First-principles data

Calculations on Pt with DFT (r2SCAN) yield a unit cell volume of 61.31 Å³ and a number of atoms in the cell of 4.
Calculations on PbYF7 (P21) with DFT (r2SCAN) yield a unit cell volume (18 atoms) of 279.4 Å³.
With PET-MAD-S 1.6 (machine-learned potential), we obtain for Au7Sn (Fm-3m) a unit cell volume (32 atoms) of 589.1 Å³.
With DFT (PBEsol), we obtain for Zr2W3N5 (I4/mmm) a unit cell volume (Z = 2) of 214.2 Å³.